| compound | space group | functional | principal EFG component Vzz at the Ru site [×10²¹ V/m²] | ηQ(Ru) | magnitude of CQ(Ru) [MHz] | highest Ru NQR frequency [MHz] | principal EFG component Vzz at the B site [×10²¹ V/m²] | ηQ(B) |
|---|---|---|---|---|---|---|---|---|
| PuRu3B2 | P6/mmm | DFT-r2SCAN | 9.52 | 0.36 | 106 | 31.0 | -0.07 | 0.00 |